Calculated properties

DFT (r2SCAN) run on ZrW2B6 (R-3m) (remark: with spin-orbit coupling) finished: E_hull (compound itself excluded from the hull) = 46 meV/atom
r²SCAN+rVV10 run on LaIn5I8 (I-4) finished: E_hull (compound itself excluded from the hull) = 39 meV/atom
DFT (r2SCAN) run on TaRu16Si15 (Fm-3m) finished: E_hull (compound itself excluded from the hull) = 29 meV/atom, D(EF) = 0.14 per eV per atom
DFT (r2SCAN) run on CaTi2Nb4N10 (Cm) finished: E_hull (compound itself excluded from the hull) = 44 meV/atom, cohesive energy = 6.27 eV atom⁻¹
r²SCAN+U run on CuMgO2 (C2/m) finished: E_hull (compound itself excluded from the hull) = 28 meV/atom
DFT (r2SCAN) run on SrCoSb2S5 (P21/c) finished: E_hull (compound itself excluded from the hull) = 51 meV/atom
r²SCAN+U run on MnFeF5 (C2/c) finished: E_hull (compound itself excluded from the hull) = 17 meV/atom
r²SCAN+rVV10 run on Cd2SbAs (Pca21) finished: E_hull (compound itself excluded from the hull) = 4 meV/atom
r²SCAN+rVV10 run on Ga3GeSbAs2 (Imm2) finished: E_hull (compound itself excluded from the hull) = 34 meV/atom, cohesive energy = 3.43 eV atom⁻¹
r²SCAN+rVV10 run on Cr3TeSe2 (R-3m) (remark: with spin-orbit coupling) finished: E_hull (compound itself excluded from the hull) = 62 meV/atom
DFT (r2SCAN) run on SrCuBi (P63/mmc) (remark: with spin-orbit coupling) finished: E_hull (compound itself excluded from the hull) = 52 meV/atom
r²SCAN+rVV10 run on GaAlBi2 (I-42d) (remark: with spin-orbit coupling) finished: E_hull (compound itself excluded from the hull) = 49 meV/atom
r²SCAN+U run on Ni2HfO5 (Pbam) finished: E_hull (compound itself excluded from the hull) = 81 meV/atom
DFT (r2SCAN) run on Sc2Zr17Cu6Ga3Si25S4 (Amm2) finished: E_hull (compound itself excluded from the hull) = 26 meV/atom, cohesive energy = 5.47 eV atom⁻¹, D(EF) = 0.27 per eV per atom